Calculated properties

compound & space group & theory & remark & result \\
\hline
L12-ordered NiPd$_{3}$ & - & PET-OMat-S (machine-learned potential) & - & unit cell volume (Z = 1) 57.10 Å³; volume per atom 14.28 Å³ \\
potassium hexafluorotantalate & Fm-3m & LDA & - & unit cell volume (32 atoms) 698.6 Å³ \\
zirconium tetrachloride & C2/c & PBE+D3(BJ) & doubtful & unit cell volume (Z = 4) 552.0 Å³ \\
nickel disulfide & Pnma & PBE & - & unit cell volume (Z = 4) 186.5 Å³ \\
Mo2TaSi3 & Amm2 & PBEsol & - & unit cell volume 174.0 Å³; number of atoms in the cell 12 \\
thallium(I) telluride & P-3m1 & PET-OMAD-S (machine-learned potential) & - & unit cell volume (3 atoms) 100.5 Å³ \\
Ti$_{6}$Ni$_{4}$InGa & I4/mmm & SOGGA11 & - & unit cell volume 379.8 Å³; number of formula units Z 2 \\
CdPbSTe & R3m & LDA & - & unit cell volume (hexagonal axes) 305.7 Å³; number of formula units Z 3 \\
cobalt aluminate & Fd-3m & PBE & - & unit cell volume 544.5 Å³; number of formula units Z 8 \\
InSb3O6(PO4)2 & P1 & r2SCAN+rVV10 & - & unit cell volume 230.6 Å³; number of formula units Z 1 \\
HfZr$_{2}$Ag$_{3}$ & I4/mmm & r2SCAN & - & unit cell volume (Z = 4) 466.7 Å³ \\
CuSn$_{2}$Sb & R-3m & PBEsol & - & unit cell volume (hexagonal axes, Z = 3) 278.6 Å³ \\
Ni$_{3}$AlH & Pm-3m & r2SCAN & - & unit cell volume (Z = 1) 45.75 Å³; volume per atom 9.150 Å³ \\
CsAuC$_{2}$ & P4/mmm & HSE06 & - & unit cell volume (Z = 1) 122.0 Å³; volume per atom 30.51 Å³ \\
elpasolite Cs$_{2}$NaMoCl$_{6}$ & - & r2SCAN+U+rVV10 & - & unit cell volume (40 atoms) 1116 Å³ \\
ScSe$_{4}$ & P4/mcc & MACE-MPA-0 (machine-learned potential) & - & unit cell volume 260.8 Å³; number of atoms in the cell 10 \\
Sr$_{2}$Pd$_{4}$Sn$_{3}$Ge & P-4m2 & r2SCAN & - & unit cell volume 225.3 Å³; number of formula units Z 1 \\
CuPS$_{3}$ & P4$_{2}$/mnm & PBEsol & - & unit cell volume (20 atoms) 407.9 Å³; volume per atom 20.39 Å³ \\
NaAlSnS$_{4}$ & I-4 & r2SCAN & - & unit cell volume (14 atoms) 360.1 Å³ \\
Tl$_{6}$AsPO$_{8}$ & P3 & PBEsol & - & unit cell volume (Z = 1) 320.5 Å³ \\
zircon-type dysprosium vanadate & - & r2SCAN & - & unit cell volume (Z = 4) 318.5 Å³ \\
Tc3Ge5 & P-4n2 & r2SCAN & - & unit cell volume 488.3 Å³; number of formula units Z 4 \\
GaPb3 & P63/mmc & SCAN & - & unit cell volume 225.2 Å³; number of atoms in the cell 8 \\
ScCdInO$_{4}$ & R3m & vdW-DF3-opt1 & - & unit cell volume (hexagonal axes, Z = 3) 286.8 Å³ \\
BaMg$_{2}$SbBi & Cm & GAM & - & unit cell volume (Z = 2) 356.9 Å³ \\
high cristobalite (silica) & - & BKS (force field) & - & unit cell volume 406.3 Å³; number of atoms in the cell 24 \\
Pb$_{3}$ZrTi$_{2}$O$_{9}$ & P4mm & mBEEF & - & unit cell volume 215.7 Å³; number of formula units Z 1 \\
lithium thiocyanate & Pnma & r2SCAN+rVV10 & - & unit cell volume (Z = 4) 233.8 Å³ \\
InAl3P3As & Pmm2 & r2SCAN+D4 & - & unit cell volume 176.9 Å³; number of formula units Z 1 \\
Na$_{2}$ZnS$_{2}$ & Ibam & r2SCANh & - & unit cell volume (Z = 4) 417.4 Å³ \\
RbK₂NbSe₄ & I4̄2m, No. 121 & HSEsol & - & unit cell volume (16 atoms) 523.5 Å³; volume per atom 32.72 Å³ \\
YCu2AlGa & I4mm & SevenNet-l3i5 (machine-learned potential) & - & unit cell volume 174.0 Å³; number of formula units Z 2 \\